Simulation summary

PdGa2 (Fm-3m, No. 225) | DFT (r2SCAN) | unit cell volume (12 atoms) 207.5 Å³ | volume per atom 17.29 Å³
Ir6Al5Si (Cmmm) | SevenNet-l3i5 (machine-learned potential) | unit cell volume (Z = 2) 328.9 Å³
Na2Li2SrP2 (R-3m, No. 166) | r²SCAN+D3(BJ)-ATM | unit cell volume (hexagonal axes, Z = 3) 428.8 Å³
Si4CGe3 (P3m1) | optB88-vdW | cell volume 153.1 Å³ | number of formula units Z 1